First-principles data

| Crystal | Space group | Functional | Root-mean-square Fermi velocity [10⁵ m/s] | Plasma frequency along a [eV] | Plasma frequency along b [eV] | Plasma frequency along c [eV] |
|---|---|---|---|---|---|---|
| Ag-In compound Ag<sub>2</sub>In<sub>3</sub> | P-3m1 | DFT-r2SCAN | 12.11 | 7.27 | 7.27 | 7.48 |